| compound | space group | case | functional | remark | result |
|---|---|---|---|---|---|
| trigonal CaTiTeO6 | P312 | V(Te) center | DD-RSH-CAM | - | (4+/3+) transition level above the valence band 0.68 eV; (4+/3+) transition level below the conduction band 5.33 eV; (-/2-) double acceptor level above the valence band 4.14 eV; (-/2-) double acceptor level below the conduction band 1.87 eV; (2-/4-) transition level above the valence band 4.90 eV; (2-/4-) transition level below the conduction band 1.10 eV |
| monoclinic Y8CoZn2 | C2/m | - | r2SCAN | metallic, and in good metals electrons carry most of the heat | K/G 2.18; vl 4.00 km/s; transverse speed of sound 2.14 km/s; mean sound velocity vm 2.39 km/s; Debye temperature 238 K; κph,min 0.52 W m-1 K-1 |
| monoclinic Li3Gd(BO3)2 | P2_1/c | - | HSE06 | - | theoretical min. direct gap 6.92 eV |
| cubic ZrCuGa | F-43m | - | r2SCAN | - | D(E) averaged from about 0.4 eV below to about 0.4 eV above EF 0.193 states/eV per atom |
| CaMgSi2O6 diopside | - | V(Mg) center | r2SCAN with HSE06 band edges | further charges may be stable | (-/2-) double acceptor level above the valence band 2.49 eV; (-/2-) double acceptor level below the conduction band 4.52 eV |
| K2RhCl2F4 | I4/mmm | - | HSE06 | - | largest sphere-integrated Rh moment magnitude 0.64 μ_B |
| monoclinic BaNi2Sn2 | C2/m | - | r2SCAN | - | lightness in the CIE L*a*b* color space 74; color coordinate a* 0.00; b* 13; C*ab 13 |
| tetragonal Ca2RhO4 | I4_1/acd | - | r2SCAN | - | rhodium 4d occupation number per atom 6.9; occupied Rh 4d band centre relative to EF -3.59 eV; oxygen 2p occupation number per atom 5.1; occupied O 2p band centre relative to EF -3.26 eV |
| dolomite-type BaTi(BO3)2 | R-3 | F(O) center | r2SCAN with HSE06 band edges | further charges may be stable; The perfect crystal gains by a distortion that a defect or a carrier set off in another calculation, so it is probably unstable at 0 K, and these numbers are for the undistorted form | (+/0) donor level above the valence band 3.23 eV; (+/0) donor level below the conduction band 1.01 eV |
| ZrTe5 | Cmcm | +1.5% uniaxial strain along [001] | rev-vdW-DF2 | - | mean atomic volume 33.9 Å3/atom |
| ZnAl3 | R-3m | - | r2SCAN | - | ωp (E ∥ a) 11 eV; ħω_p,c 11 eV |
| orthorhombic LiY2AlB8 | Amm2 | (102) facet | r2SCAN | - | surface energy per unit area 2.03 J/m^2 |
| orthorhombic Y12Ni5Ga | Immm | - | r2SCAN | - | plasma energy 1.73 eV; rms electron group velocity at EF 1.75 ×10⁵ m/s; ρλ 31.3 ×10⁻¹⁶ Ω m²; minimum plasma frequency 1.67 eV; ωp,max 1.81 eV; electrical resistivity times electron mean free path (ρ·λ) for transport along the best axis 28.7 ×10⁻¹⁶ Ω m² |
| MgPt4CuGa2 | R-3m | - | r2SCAN | - | ρ × λ (worst axis) 10.3 ×10⁻¹⁶ Ω m² |
| chalcopyrite GaAlN2 | - | holes | HSE06 with spin–orbit coupling | - | (S²σ/τ)_max at T = 300 K 30 ×10¹⁰ W/(m K² s); (S²σ/τ)_max at T = 600 K 77 ×10¹⁰ W/(m K² s); (S²σ/τ)_max at T = 900 K 120 ×10¹⁰ W/(m K² s) |
| InAl3P4 | P-4m2 | at 2 GPa | SCAN+rVV10 | - | mean atomic volume 21.0 Å3/atom |
| tetragonal In2AsP | I-42d | (101) facet | r2SCAN+rVV10 | - | surface energy per unit area 0.97 J/m^2 |
| tetragonal BaGaAlTe4 | P4/nbm | - | r2SCAN+rVV10 | - | minimum Al–Te interatomic distance 2.63 Å; minimum Ga–Te interatomic distance 2.65 Å; minimum Ba–Te interatomic distance 3.59 Å |
| tetragonal Mn7CuN2 | P4/mmm | - | LAK | doubtful: it includes the strain energy of another functional's geometry | heat of formation -0.23 eV per atom |
| MgCoGa | Imma | - | r2SCAN | - | shortest Co–Co distance 2.48 Å; minimum Co–Ga interatomic distance 2.48 Å; minimum Mg–Co interatomic distance 2.82 Å |
| Magnéli phase V5O9 | P-1 | - | BLYP | - | net spin moment 0.50 Bohr magnetons per atom |
| ZrNb2Al2 | P4/mbm | - | r2SCAN | - | bulk modulus 145 GPa |
| rhombohedral RbGdO2 | R-3m | - | r2SCAN | - | average phonon frequency of the Rb atoms 95 cm-1; average phonon frequency of the Gd atoms 135 cm-1; average phonon frequency of the O atoms 336 cm-1 |
| tetragonal YbRu2P2 | I4/mmm | - | r2SCAN | metallic, and in good metals electrons carry most of the heat | K/G 1.44; vl 5.45 km/s; transverse speed of sound 3.27 km/s; mean sound velocity vm 3.62 km/s; Debye temperature 431 K; κph,min 1.1 W m-1 K-1 |